DFT results

r2SCAN gives KAg2RhF6 (space group R-3) a unit cell volume (hexagonal axes, 30 atoms) of 465.3 Å³.
r2SCAN predicts that MgPt2Zn5 (space group Immm) has a unit cell volume of 258.9 Å³ and a number of atoms in the cell of 16.
r2SCAN gives fergusonite YNbO4 (space group C2/c) a unit cell volume (Z = 4) of 295.4 Å³.
PET-OMat-S+D3(BJ) (machine-learned potential) predicts that Ga2TeS (space group R3m) has a unit cell volume (hexagonal axes) of 308.7 Å³ and a number of formula units Z of 3.
PBEsol predicts that SrCaAu2Al2 (space group P-3m1) has a unit cell volume (6 atoms) of 137.3 Å³ and a volume per atom of 22.88 Å³.
r2SCAN predicts that Cs2Zr(PO4)2 (space group P-3m1) has a unit cell volume (Z = 1) of 243.8 Å³ and a volume per atom of 18.75 Å³.
r2SCAN gives YZr4N (space group C2/c) a unit cell volume of 512.9 Å³ and a number of formula units Z of 4.
r2SCAN gives Hf4ZrRh (space group P4/mmm) a unit cell volume (Z = 1) of 124.3 Å³ and a volume per atom of 20.72 Å³.
PBEsol predicts that RbKBaSrI6 (space group R3) has a unit cell volume (hexagonal axes) of 1488 Å³, a number of formula units Z of 3 and a volume per atom of 49.58 Å³.
PBEsol predicts that YAgS2 (space group P-3m1) has a unit cell volume of 81.85 Å³ and a number of formula units Z of 1.
r2SCAN gives Zr2InN (space group P6_3/mmc) a unit cell volume (8 atoms) of 139.8 Å³.
LDA gives HfU3N4 (space group Pm-3m) a unit cell volume (Z = 1) of 104.3 Å³ and a volume per atom of 13.04 Å³.